We ran DFT (r2SCAN) on hexagonal Ti2Ge in P-62m and found that its B0 is 141 GPa. When a tetragonal silver hexafluorotantalate (001)/cubic calcium oxide (100) heterostructure is calculated with r²SCAN+rVV10 with HSE06 band edges, the valence band step from CaO to AgTaF6 is -2.21 eV and the conduction band step from CaO to AgTaF6 is -2.32 eV.